{"formula": "hexagonal PrCrGe3", "sg": "P6_3/mmc, #194", "xc": "r2SCAN", "EFG Vzz (Cr) [×10²¹ V/m²]": -1.52, "(Vxx − Vyy)/Vzz at the Cr site": 0.00, "Cr quadrupolar coupling constant CQ (absolute value) [MHz]": 5.52, "highest-frequency Cr NQR line [MHz]": 2.76, "EFG Vzz (Ge) [×10²¹ V/m²]": -2.06, "(Vxx − Vyy)/Vzz at the Ge site": 0.05}
{"formula": "orthorhombic Pd6PtCu5", "sg": "Cmmm, #65", "xc": "r2SCAN", "ε2^inter(3 eV)": 10, "ε2^inter(5 eV)": 6.0}
{"formula": "Cr2Zn9Ga3", "sg": "P-3m1", "xc": "r2SCAN", "ρ [g/cm³]": 6.96}
{"formula": "Ag2CdSiSe3S", "sg": "Cm", "xc": "r²SCAN+rVV10 and r²SCAN", "elastic stiffness C44 [GPa]": 13.8, "elastic stiffness C55 [GPa]": 17.0, "elastic stiffness C66 [GPa]": 8.8, "elastic stiffness C15 [GPa]": 1.3, "elastic stiffness C25 [GPa]": 3.5, "elastic stiffness C35 [GPa]": 3.2}